trigonal Au7PdNi (P-31m) / vdW-DF-cx (remark: doubtful: it includes the strain energy of another functional's geometry) / enthalpy of formation 0.03 eV per atom
orthorhombic RhRu2ScB2 (Cmmm) / BLYP / enthalpy of formation -0.49 eV per atom
trigonal Bi2TlTe3 (P-3m1) / r²SCAN+rVV10 / enthalpy of formation -0.22 eV per atom
monoclinic Ga5ZnAg6 (C2/m) / GAM (remark: doubtful: it includes the strain energy of another functional's geometry) / enthalpy of formation -0.08 eV per atom